Computed values

Q: What does HSE06 give for SrCaZrVO6 (F-43m) (remark: another spin order may be lower)?
A: The magnetic moment per formula unit is 1.0 μB.

Task: estimate the r2SCAN result for K3Sb7O9S3 (P63).
Answer: magnetic moment 0.00 μB per formula unit

Task: estimate the r2SCAN+rVV10 result for SrLaO (C2/m) (remark: the magnetic order is undecided).
Answer: net moment per formula unit 0.00 μB

Q: What does r2SCAN+rVV10 give for KCaIBr₂ (Cmcm)?
A: The total spin moment is 0.00 μB/formula unit.

Task: estimate the rev-vdW-DF2 result for Re4S2Se5Te (P3m1).
Answer: magnetic moment 0.36 μB per formula unit

Q: What does r2SCAN give for Sc7As9 (Fm-3m)?
A: The total magnetic moment is 0.00 μB per formula unit.

Q: What does revTPSS give for YHf₅S₈ (Cm)?
A: The magnetic moment per formula unit is 0.00 μB.

Task: estimate the PBE result for Rb3Mn2Cl7 (I4/mmm).
Answer: total moment μ_tot 0.00 μB per formula unit

Task: estimate the r2SCAN+U result for Bi₃WO₇ (C2).
Answer: total magnetic moment 0.00 μB/formula unit

Task: estimate the r2SCAN result for HgTe (P-1).
Answer: magnetic moment per formula unit 0.00 μB

Task: estimate the r2SCAN result for Mn₈CuAl₃B₈ (P2/m).
Answer: total magnetic moment 0.00 μB/formula unit

Task: estimate the r2SCAN result for Bi2O3 (I-43m).
Answer: net magnetic moment 0.00 μB per formula unit

Q: What does HSE06 give for CdTiVO₄ (Cm) (remark: another spin order may be lower)?
A: The total magnetic moment per formula unit is 3.00 μB.

Q: What does LDA give for CrAu₂ (Pnma) (remark: not the ground state)?
A: The total magnetization per formula unit is 3.67 μ_B.

Q: What does HSE06 give for ScAlO₃ (P6₃/mmc)?
A: The total spin moment per formula unit is 0.00 μB.

Q: What does r2SCAN give for CdGa2O4 (Pnma)?
A: The net moment per formula unit is 0.00 μB.

Q: What does PBE give for cubic CsSnCl₃ (Pm3̄m)?
A: The magnetic moment is 0.00 μB per formula unit.

Task: estimate the r2SCAN result for Hf₃Co₂Si₃ (Cmcm) (remark: the magnetic order is undecided).
Answer: total magnetic moment 1.31 μB per formula unit

Q: What does HSE06 give for Fe₅S₄ (I4/m) (remark: another spin order may be lower)?
A: The total moment μ_tot is 18.0 μB per formula unit.

Q: What does r2SCAN give for RbAg7Al7MoF32 (P1) (remark: the magnetic order is undecided)?
A: The magnetic moment is 3.00 μB per formula unit.

Task: estimate the HSE06 result for NiFeO(AsO₄) (C2/c).
Answer: total magnetic moment 0.00 μB/formula unit

Q: What does PBEsol give for U₂Ir₂Sn (P4/mbm) (remark: other calculations of this phase find no net moment)?
A: The magnetic moment per formula unit is 1.82 μB.

Q: What does r2SCAN give for Ba2BiO2(AsO4) (Cmc21)?
A: The magnetic moment per formula unit is 0.00 μB.

Task: estimate the r2SCAN result for Cs₂TlF₆ (Fm3̄m) (remark: the magnetic order is undecided).
Answer: total magnetic moment 1.00 μB/formula unit